{"formula": "monoclinic HfO₂", "case": "Ba at the Hf position next to Nb at the Hf position", "xc": "DFT (r2SCAN)", "remark": "the host may rearrange around Ba_Hf–Nb_Hf(+2); a lower state of Ba_Hf–Nb_Hf(+2) may be missing; the host may rearrange around Ba_Hf(+1); a lower state of Ba_Hf(+1) may be missing", "association energy ((Ba_Hf–Nb_Hf)[2+] from Ba_Hf[+] + Nb_Hf[+], > 0 is attractive) [eV]": 0.13}